DFT results

Compound & Symmetry & System & Method & Result \\
\hline
B14 Ni1 Sc4 & P4/mnc & - & DFT-r2SCAN & unscreened intraband plasma energy 2.44 eV; minimum unscreened plasma energy over polarizations 2.22 eV; lowest plasmon frequency 9.90 eV; absorptance averaged over the solar spectrum in the opaque limit 50 %; T$_{vis}$ of a 10 nm film 35 %; width of the hyperbolic frequency range 0.00 eV \\
Ca2MgNpN4 & I4/mmm & at 300 K & DFT-r2SCAN & lattice thermal conductivity κ$_L$ 9.8 W m-1 K-1; κ$_{lat}$ without phonon-isotope scattering 9.9 W m-1 K-1; lattice thermal conductivity at a grain size of 100 nm 5.5 W m-1 K-1; phononic thermal diffusivity 4.1 mm²/s; isochoric volumetric heat capacity 2.42 MJ/(m³ K); specific-heat-weighted anharmonic phonon linewidth in percent of frequency 3.5 \\